formula & space group & method & result \\
\hline
tetragonal CHN & I4mm, no. 107 & HSE06+D3 & unit cell volume 83.21 Å³; number of formula units Z 2; volume per atom 13.87 Å³ \\
monoclinic CuGeSbO₅ & C2/c, no. 15 & DFT-r2SCAN & unit cell volume 380.5 Å³; number of formula units Z 4; volume per atom 11.89 Å³ \\
rhombohedral RhTeBr & R3m, no. 160 & r²SCAN+rVV10 & unit cell volume (hexagonal axes) 227.6 Å³; number of atoms in the cell 9; volume per atom 25.29 Å³ \\
chalcopyrite cadmium tin arsenide & - & DFT (LDA) & unit cell volume (Z = 4) 434.5 Å³ \\
AgNiAsCl & R3m & PET-MAD-S 1.6 (machine-learned potential) & unit cell volume (hexagonal axes) 217.6 Å³; number of formula units Z 3 \\
GeSi7 & Pm & GFN1-xTB (tight binding) & unit cell volume 178.4 Å³; number of atoms in the cell 8; volume per atom 22.30 Å³ \\
cubic tungsten triselenide (WSe₃) & Pm3̄m, no. 221 & DFT (LDA) & unit cell volume 115.0 Å³; number of formula units Z 1 \\
tetragonal InGeO & P4₂/mcm, no. 132 & DFT-r2SCAN & unit cell volume 1467 Å³; number of atoms in the cell 72; volume per atom 20.38 Å³ \\
H4PF & P63mc & PET-OMAD-S (machine-learned potential) & unit cell volume 185.8 Å³; number of atoms in the cell 12 \\
NbPt2 & Immm & r²SCAN+SOC & unit cell volume (Z = 2) 94.76 Å³ \\
orthorhombic CuSi & Immm, no. 71 & r²SCAN+SOC & unit cell volume 110.6 Å³; number of formula units Z 4 \\
cubic Fe₂Pt & Fd3̄m, no. 227 & DFT-PBEsol & unit cell volume 295.3 Å³; number of atoms in the cell 24 \\
trigonal Ni₂SeS₃ & P3̄m1, no. 164 & r²SCAN+D3(BJ) & unit cell volume 192.5 Å³; number of formula units Z 2 \\
tetragonal Ba₂Nd₂Cd₂H & P4̄m2, no. 115 & r²SCAN+rVV10 & unit cell volume 226.2 Å³; number of atoms in the cell 7 \\
tetragonal Fe₅Co₃ & I4/mmm, no. 139 & PET-OMat-S (machine-learned potential) & unit cell volume 183.8 Å³; number of formula units Z 2; volume per atom 11.49 Å³ \\
ThAs & Fm-3m & rev-vdW-DF2 & unit cell volume (Z = 4) 215.0 Å³ \\
alpha-divanadium carbide & - & vdW-DF-cx & unit cell volume 128.2 Å³; number of formula units Z 4 \\
orthorhombic Ga₅P₄As & Imm2, no. 44 & DFT (LDA) & unit cell volume 403.7 Å³; number of formula units Z 2 \\
rhombohedral RbTlS & R3m, no. 160 & DFT-r2SCAN & unit cell volume (hexagonal axes) 309.2 Å³; number of formula units Z 3; volume per atom 34.36 Å³ \\
hexagonal Rb₂PuSi₃O₉ & P6₃/m, no. 176 & DFT-r2SCAN & unit cell volume 474.3 Å³; number of atoms in the cell 30 \\
C15 HfV₂ & - & vdW-DF3-opt2 & unit cell volume 380.4 Å³; number of atoms in the cell 24 \\
CuPt-ordered In2AsSb & R3m & DFT-PBEsol & unit cell volume (hexagonal axes) 377.0 Å³; number of formula units Z 3; volume per atom 31.42 Å³ \\
orthorhombic AgScZrSe₄ & Imma, no. 74 & r²SCAN+rVV10 & unit cell volume (Z = 4) 698.0 Å³; volume per atom 24.93 Å³ \\
monoclinic Ge₄S₆TeSe & Pm, no. 6 & PBE+D3(BJ) & unit cell volume 250.4 Å³; number of atoms in the cell 12; volume per atom 20.87 Å³ \\
rhombohedral LiNbS₃ & R3c, no. 161 & SevenNet-0+D3(BJ) (machine-learned potential) & unit cell volume (hexagonal axes) 565.4 Å³; number of formula units Z 6; volume per atom 18.85 Å³ \\
tetragonal Zn₃BeO₄ & I4̄2m, no. 121 & r²SCAN+rVV10 & unit cell volume 163.5 Å³; number of atoms in the cell 16 \\
Ag2HgSiS4 & I-42m & DFT-r2SCAN & unit cell volume 358.6 Å³; number of atoms in the cell 16 \\
monoclinic AlGaAs₂ & Cm, no. 8 & WC & unit cell volume 555.8 Å³; number of formula units Z 6 \\
orthorhombic Sb₂SeO₆ & Ccce, no. 68 & DFT-PBEsol & unit cell volume (Z = 4) 467.7 Å³ \\
trigonal TiTaN₂ & P3̄m1, no. 164 & DFT-PBEsol & unit cell volume (Z = 1) 40.66 Å³ \\
cubic titanium tribromide (TiBr₃) & Pm3̄m, no. 221 & rev-vdW-DF2 & unit cell volume 132.8 Å³; number of atoms in the cell 4; volume per atom 33.20 Å³ \\
rhombohedral Pd₃PtAs₈ & R3̄, no. 148 & PET-OMAD-S (machine-learned potential) & unit cell volume (hexagonal axes, 36 atoms) 645.7 Å³; volume per atom 17.94 Å³ \\